Computed values

At the GFN1-xTB (tight binding) level, rhombohedral In6AlP7 (R3m) shows a cell volume V (hexagonal axes) of 1083 Å³ and a number of formula units Z of 3.
At the PET-OMat-S (machine-learned potential) level, Mg2Ir2Ga3 (C2/m) shows a cell volume V (14 atoms) of 243.4 Å³.
At the SevenNet-0+D3(BJ) (machine-learned potential) level, monoclinic C6H6N2O4S (Cc) shows a cell volume V of 785.1 Å³, a number of formula units Z of 4 and a volume per atom of 10.33 Å³.
According to PBEsol, orthorhombic Fe2CoSn3 (Cmmm) has a cell volume V of 201.4 Å³ and a number of formula units Z of 2.
At the PBEsol level, tetragonal Li4Mg2ZnCdAs4 (I-42m) shows a cell volume V of 454.2 Å³ and a number of formula units Z of 2.
At the rev-vdW-DF2 level, orthorhombic (SF3)(BF4) (P2_12_12_1) shows a cell volume V (Z = 4) of 564.8 Å³ and a volume per atom of 15.69 Å³.
According to PBEsol, Li8PNH2 (I-4) has a cell volume V of 282.0 Å³ and a number of formula units Z of 2.
At the r²SCAN level, monoclinic CdPb2SnS4 (C2/m) shows a cell volume V of 392.3 Å³ and a number of atoms in the cell of 16.
At the r2SCAN+rVV10 level, CsLiYBr5 (C2/c) shows a cell volume V of 1137 Å³, a number of formula units Z of 4 and a volume per atom of 35.53 Å³.
According to PBEsol, tetragonal In2Fe2CSe (P4mm) has a cell volume V of 103.9 Å³, a number of atoms in the cell of 6 and a volume per atom of 17.31 Å³.
According to r2SCAN+U, rhombohedral Cs2NaCeF6 (R-3m) has a cell volume V (hexagonal axes) of 1240 Å³ and a number of atoms in the cell of 60.
According to r2SCAN+rVV10, tetragonal Ba2GeSb4S10 (P4_2/mbc) has a cell volume V of 1761 Å³, a number of atoms in the cell of 68 and a volume per atom of 25.90 Å³.
According to r²SCAN, cubic BaCd (Pm-3m) has a cell volume V of 76.14 Å³ and a number of atoms in the cell of 2.
According to r2SCAN+rVV10, orthorhombic Mn3CoP3 (Pnma) has a cell volume V of 355.9 Å³, a number of formula units Z of 4 and a volume per atom of 12.71 Å³.
According to PBE, Fe2PtNi (Pmmm) has a cell volume V (4 atoms) of 50.90 Å³ and a volume per atom of 12.72 Å³.
At the LDA+U level, monoclinic NaLiZnSeS (Cm) shows a cell volume V of 360.8 Å³ and a number of formula units Z of 4.
At the SevenNet-l3i5 (machine-learned potential) level, trigonal LaLuAl2O6 (P-3m1) shows a cell volume V (Z = 1) of 125.1 Å³.
According to r²SCAN, cubic Co2ZrGe (Fm-3m) has a cell volume V (Z = 4) of 219.8 Å³.
According to r²SCAN, tetragonal SnSiC2 (P-4m2) has a cell volume V of 51.78 Å³ and a number of formula units Z of 1.
At the PET-OMat-S (machine-learned potential) level, orthorhombic SrLaCo (Cmcm) shows a cell volume V (Z = 4) of 408.9 Å³.
According to GFN1-xTB (tight binding), wurtzite SiGe (P6_3mc) has a cell volume V (4 atoms) of 92.63 Å³ and a volume per atom of 23.16 Å³.
According to MACE-MPA-0 (machine-learned potential), monoclinic Hg2Sn2P3Sb (C2) has a cell volume V (16 atoms) of 444.6 Å³ and a volume per atom of 27.79 Å³.
At the LDA level, orthorhombic BaCu3O4 (Cmmm) shows a cell volume V (16 atoms) of 226.9 Å³.
According to PET-OMat-S (machine-learned potential), hexagonal TiWGe (P-62m) has a cell volume V (9 atoms) of 143.3 Å³ and a volume per atom of 15.92 Å³.